CaMgTl2Al in I-4m2; r²SCAN; unit-cell volume (10 atoms) 254.6 Å³
InRh2Sc in Fm-3m, #225; r²SCAN; unit cell volume 261.1 Å³; number of formula units Z 4; volume per atom 16.32 Å³
Ge4Pb7Si in P3m1, #156; PET-OMat-S (machine-learned potential); unit-cell volume (12 atoms) 406.5 Å³
Al3Co2W3 in P-62m, #189; GGA-PBEsol; unit cell volume (Z = 1) 113.0 Å³
LiOsO3 (lithium osmate) in R-3c, #167; MACE-MPA-0 (machine-learned potential); volume of the unit cell (hexagonal axes, Z = 6) 300.8 Å³
As2Ga2Mg in Cmmm, #65; PET-OMAD-S (machine-learned potential); unit-cell volume 202.0 Å³; number of atoms in the cell 10
AlBGaInP4 in Pm, #6; PET-OMat-S (machine-learned potential); unit cell volume (Z = 1) 156.7 Å³
Mg4ZnSe5 in R3m; r2SCAN+rVV10; conventional cell volume (hexagonal axes) 758.7 Å³; number of atoms in the cell 30
VO2 in I41/amd; GGA-PBE; unit cell volume 132.1 Å³; number of formula units Z 4; volume per atom 11.01 Å³
Li5AlO4 (pentalithium aluminate) in P-4m2, #115; r²SCAN; volume of the unit cell 184.4 Å³; number of atoms in the cell 20
MnRu2Zn in R-3m, #166; r²SCAN; volume of the conventional unit cell (hexagonal axes) 158.7 Å³; number of formula units Z 3
InLaN4Sc2 in P4/mmm, #123; r²SCAN; unit cell volume (Z = 1) 111.0 Å³
O6PbSnZr2 in P4/mmm, #123; GGA-PBEsol; volume of the unit cell (10 atoms) 141.3 Å³
BiPt2 in P4/nmm, #129; GGA-PBE; unit-cell volume 120.3 Å³; number of atoms in the cell 6
AgCu2 in Cmcm, #63; GGA-PBEsol; unit cell volume 158.2 Å³; number of atoms in the cell 12
BaNi2Si in Pmmn; GGA-PBEsol; unit cell volume (8 atoms) 155.1 Å³
Bi4Co3MnO12 in P1, #1; r²SCAN; unit-cell volume 257.2 Å³; number of formula units Z 1; volume per atom 12.86 Å³
SiTaZr in P4/nmm, #129; TM; volume of the unit cell 107.6 Å³; number of atoms in the cell 6
Co3Ga2Ti in P-3m1, #164; r²SCAN; unit cell volume (12 atoms) 145.2 Å³; volume per atom 12.10 Å³
InGa2AlO6 in C2/m; r²SCAN; cell volume 441.2 Å³; number of formula units Z 4
K2Mn(SO4)2·2H2O in P-1, #2; optB88-vdW; cell volume (Z = 2) 448.0 Å³
C3Ta5 in P63/mmc, #194; r²SCAN; unit cell volume 212.2 Å³; number of formula units Z 2
ScSn2SbO8 in P2; r²SCAN; unit cell volume 140.9 Å³; number of formula units Z 1; volume per atom 11.74 Å³
B12In2Ti7 in P-6m2, #187; r²SCAN; cell volume (42 atoms) 433.9 Å³; volume per atom 10.33 Å³